Formula, Symmetry, Functional, Result
K₂O₆TcW, R-3m, r²SCAN, "volume of the conventional unit cell (hexagonal axes, 60 atoms) 729.0 Å³; volume per atom 12.15 Å³"
SnGe3Te4, Cmmm, PBE, volume of the conventional unit cell 453.8 Å³; number of formula units Z 2
Li2SrCaBi2, P-3m1, HSE06, volume of the conventional unit cell 165.7 Å³; number of atoms in the cell 6; volume per atom 27.62 Å³
S₇SeV₂W₂, Pm, rev-vdW-DF2, volume of the conventional unit cell (12 atoms) 216.8 Å³; volume per atom 18.06 Å³
K3Sb2I7Br2, C2, r²SCAN, volume of the conventional unit cell 1215 Å³; number of formula units Z 2; volume per atom 43.38 Å³
HfS₄Zr, Pmmn, SevenNet-0+D3(BJ) (machine-learned potential), volume of the conventional unit cell (12 atoms) 240.8 Å³
Co₃S₄Se, R3m, r²SCAN, "volume of the conventional unit cell (hexagonal axes, Z = 24) 3199 Å³; volume per atom 16.66 Å³"
antiperovskite InNNi₃, -, LDA, volume of the conventional unit cell 53.85 Å³; number of atoms in the cell 5
C15 Fe₂Zr, Fd-3m, r²SCAN, volume of the conventional unit cell 358.1 Å³; number of atoms in the cell 24
BiLiS₂, R-3m, r²SCAN+rVV10, "volume of the conventional unit cell (hexagonal axes, Z = 3) 254.2 Å³"
uranium trisilicide, Pm-3m, PBEsol, volume of the conventional unit cell 63.27 Å³; number of formula units Z 1
Ga₄O₄Si, I-4, r²SCAN, volume of the conventional unit cell 278.8 Å³; number of formula units Z 2; volume per atom 15.49 Å³
BMnO₃, R-3c, PBEsol, volume of the conventional unit cell (hexagonal axes) 265.7 Å³; number of atoms in the cell 30
BeCrCsF₆, P2₁/m, PBE+U, volume of the conventional unit cell (Z = 2) 287.3 Å³
E-phase NiSiTi, -, PBE, volume of the conventional unit cell 158.6 Å³; number of formula units Z 4
Ba₃Ca, Fm-3m, PET-OMAD-S (machine-learned potential), volume of the conventional unit cell 845.8 Å³; number of formula units Z 4; volume per atom 52.86 Å³